First-principles data

[r2SCAN] Cu3AsSe4 (I-42m): phonon-limited resistivity at room temperature along the most conductive direction (r2SCAN) = 66.00 μΩ·cm